Computed values

- AuAlO3 (space group C2/c, monoclinic): PBE unit-cell volume 238.9 Å³, number of atoms in the cell 20
- SrPd2SnP (space group I4mm): MACE-MPA-0 (machine-learned potential) unit cell volume (10 atoms) 211.5 Å³
- antifluorite Rb2S (space group Fm-3m): r²SCAN+rVV10 unit cell volume (12 atoms) 457.8 Å³
- Ca2MnN3 (space group P-1): PET-OMat-S (machine-learned potential) cell volume V 162.4 Å³, number of formula units Z 2
- Nb3Co2Mg3 (space group P-62m, hexagonal): PET-OMat-S (machine-learned potential) cell volume V (Z = 1) 134.2 Å³, volume per atom 16.78 Å³
- CaLaMg (space group P4/nmm, tetragonal): r²SCAN+rVV10 volume of the conventional unit cell 203.3 Å³, number of atoms in the cell 6
- ZrPd2Ge3 (space group I4/mmm, tetragonal): r2SCAN unit-cell volume (Z = 4) 422.1 Å³
- GdRuGa3 (space group Pm-3m): r2SCAN cell volume V (Z = 3) 264.0 Å³, volume per atom 17.60 Å³
- Zr2Si (dizirconium silicide) (space group P-62m, hexagonal): HSE06 unit-cell volume (9 atoms) 176.8 Å³
- Ti3Nb2VN6 (space group Amm2, orthorhombic): PBE unit cell volume (Z = 2) 235.8 Å³
- Cu2SbAsS8 (space group C2, monoclinic): PBEsol+D3(BJ) unit-cell volume 517.3 Å³, number of formula units Z 2
- Sc4TiCd5 (space group P4/mmm, tetragonal): TM unit cell volume (Z = 1) 208.4 Å³
- SrCaPb4Sn2Te8 (space group I4/mmm, tetragonal): PET-MAD-S 1.6 (machine-learned potential) unit cell volume (32 atoms) 1103 Å³
- MgSiO3 (magnesium metasilicate) (space group Pm-3m, cubic): MACE-MPA-0 (machine-learned potential) cell volume 44.02 Å³, number of atoms in the cell 5
- K2Na2ThO4 (space group C2/m, monoclinic): r2SCAN unit cell volume 334.4 Å³, number of atoms in the cell 18
- Mg2Si2As3P (space group C2, monoclinic): r2SCAN unit cell volume 362.7 Å³, number of formula units Z 2, volume per atom 22.67 Å³
- Zr3ZnO (space group Cmcm): r2SCAN unit cell volume 338.7 Å³, number of atoms in the cell 20
- Pb3Bi(PO4)3 (space group Cc, monoclinic): PBE0 conventional cell volume 1151 Å³, number of formula units Z 4
- ZrNi2Cu (space group I-4m2, tetragonal): SevenNet-l3i5 (machine-learned potential) cell volume V 110.0 Å³, number of formula units Z 2
- ZrSiO4 (zirconium silicate) (space group P321, trigonal): rigid-ion Morse (force field) unit cell volume 256.1 Å³, number of atoms in the cell 12, volume per atom 21.34 Å³
- HgMg2O3 (space group Cm): PBE volume of the unit cell (Z = 4) 334.1 Å³
- rock-salt barium sulfide: rSCAN cell volume V (Z = 4) 266.5 Å³
- FeRu (space group P4/nmm, tetragonal): PBEsol volume of the unit cell 97.27 Å³, number of atoms in the cell 8
- IrPb2 (space group Fm-3m, cubic): PET-MAD-S 1.6 (machine-learned potential) volume of the conventional unit cell 293.1 Å³, number of atoms in the cell 12
- MnCuSb2 (space group P-3m1, trigonal): r2SCAN unit cell volume 80.88 Å³, number of atoms in the cell 4
- Co2Al5 (space group P63/mmc, hexagonal): r2SCAN unit cell volume 376.0 Å³, number of formula units Z 4
- CeP5 (space group P21/m, monoclinic): PBEsol unit-cell volume (Z = 2) 216.5 Å³
- Ag2Al3 (space group P-3m1): r2SCAN unit cell volume (5 atoms) 88.25 Å³, volume per atom 17.65 Å³
- NaIr2Si2 (space group I4/mmm, tetragonal): r2SCAN unit cell volume 162.4 Å³, number of formula units Z 2
- CsSn2I5 (space group Cmmm): r²SCAN+rVV10 unit cell volume 712.0 Å³, number of atoms in the cell 16, volume per atom 44.50 Å³
- Cu2Ga2O5 (space group P-1, triclinic): r2SCAN cell volume V 376.6 Å³, number of atoms in the cell 36
- NbSi (space group Amm2, orthorhombic): r2SCAN unit cell volume 63.73 Å³, number of atoms in the cell 4